Simulation summary

Compound  Symmetry  Case  Theory  Remark  Result  lab value
Ag<sub>2</sub>CdSiSe<sub>4</sub>  I-42m  antisite Cd on the Ag sublattice  r2SCAN+rVV10 with HSE06 band edges  -  transition level below conduction band (+1/0) 0.02 eV  -
Ta2V2CN  P-3m1  -  DFT-HSE06  -  lowest optical phonon at the zone centre (negative if imaginary) 82.64 cm⁻¹  -
SrCo<sub>2</sub>As<sub>2</sub>  I4/mmm  (103) surface plane, Co-terminated, with As beneath  DFT-r2SCAN  -  tensile surface stress averaged over directions 0.0 N/m  -
CaF<sub>2</sub>  Fm-3m  -  vdW-DF3-opt2  -  elastic constant C33 166 GPa; elastic constant C44 33.0 GPa; elastic constant C66 33.0 GPa  C44 34.7 GPa (fluorite, single crystal, 293 K, ultrasonic), C66 33.8 GPa (fluorite, single crystal)
hexagonal MoS<sub>2</sub> (0001) on a Si (100) substrate  -  -  r2SCAN+rVV10 with HSE06 band edges  -  valence offset (film less substrate) -0.23 eV; conduction offset (film less substrate) 0.10 eV  -
BaLaBiNiO6  P1  -  r2SCAN+U and HSE06  -  largest longitudinal e 0.90 C/m²; largest longitudinal d 5.6 pC/N; largest shear d 7.9 pC/N; size of hydrostatic d 3.9 pC/N; largest longitudinal g 31.1 mV m/N; largest thickness coupling k2 2.3 %  -
Pm-3m Sc3InN(110) on I-42m Cu2HgGeS4(110)  -  -  r2SCAN+rVV10  this method failed a lab check: work of separation  work of separation 3.02 J/m²  -
CaRhSn  P4/nmm  -  r2SCAN+rVV10  -  states at Fermi level with spin-orbit coupling 0.56 per eV per atom  -
Gd<sub>6</sub>As<sub>2</sub>PSb<sub>3</sub>  C2/m  -  DFT-PBEsol  -  volume 26.4 Å³ per atom  -
Li<sub>3</sub>PSe<sub>4</sub>  I-42m  -  SevenNet-0 (machine-learned potential)  -  lowest optical phonon at the zone centre (negative if imaginary) 42.56 cm⁻¹  -
CsTlNpBr<sub>6</sub>  P-31c  -  r2SCAN+U  -  other spins edge below the valence band top 0.15 eV; other spins edge above the conduction band bottom 0.84 eV  -
body-centered cubic V  -  -  r2SCANh  -  net magnetic moment 0.71 μB per atom  -